Crystal & Space group & Method & Result \\
\hline
cubic SrLaCdIn & F$\bar{4}$3m & r²SCAN+SOC & cell volume (Z = 4) 508.4 Å³ \\
Pt2AuAl & P4/mmm & LDA & cell volume 58.77 Å³; number of formula units Z 1 \\
monoclinic MnFe$_2$Pd$_3$Ni$_6$ & Pm & MACE-MPA-0 (machine-learned potential) & cell volume 150.9 Å³; number of formula units Z 1 \\
Y3RuCu2 & P4/mmm & r²SCAN & cell volume (Z = 1) 122.4 Å³ \\